Compound, Functional, Remark, Result
"amorphous Se-As-Ge-In (29 at.% As, 10 at.% Ge and 9 at.% In, balance Se)", r²SCAN+rVV10, a learned potential made the glass; this method failed its lab check; its conductivities tend to be low, Allen-Feldman thermal conductivity (100 K) 0.139 W/(m K); Allen-Feldman thermal conductivity (150 K) 0.148 W/(m K); Allen-Feldman thermal conductivity (200 K) 0.152 W/(m K); Allen-Feldman thermal conductivity (250 K) 0.153 W/(m K); Allen-Feldman thermal conductivity (400 K) 0.156 W/(m K); Allen-Feldman thermal conductivity (500 K) 0.156 W/(m K)
amorphous Si61Ti18P14Zr7 oxide, r²SCAN+rVV10, a learned potential made the glass; this method failed its lab check; its conductivities tend to be low, Allen-Feldman thermal conductivity (100 K) 0.429 W/(m K); Allen-Feldman thermal conductivity (150 K) 0.576 W/(m K); Allen-Feldman thermal conductivity (200 K) 0.676 W/(m K); Allen-Feldman thermal conductivity (250 K) 0.748 W/(m K); Allen-Feldman thermal conductivity (400 K) 0.877 W/(m K); Allen-Feldman thermal conductivity (500 K) 0.926 W/(m K)
"amorphous zirconium tantalum niobium oxide (Ta/(Zr+Ta+Nb) = 0.28, Nb/(Zr+Ta+Nb) = 0.22)", r²SCAN+rVV10, a learned potential made the glass; this method failed its lab check; its conductivities tend to be low, Allen-Feldman thermal conductivity (600 K) 1.01 W/(m K)
"amorphous Se-As-Si-Te (19 at.% As, 18 at.% Si and 18 at.% Te, balance Se)", r²SCAN+rVV10, a learned potential made the glass; this method failed its lab check; its conductivities tend to be low, Allen-Feldman thermal conductivity (100 K) 0.120 W/(m K); Allen-Feldman thermal conductivity (150 K) 0.127 W/(m K); Allen-Feldman thermal conductivity (200 K) 0.131 W/(m K); Allen-Feldman thermal conductivity (250 K) 0.133 W/(m K); Allen-Feldman thermal conductivity (400 K) 0.136 W/(m K); Allen-Feldman thermal conductivity (500 K) 0.137 W/(m K)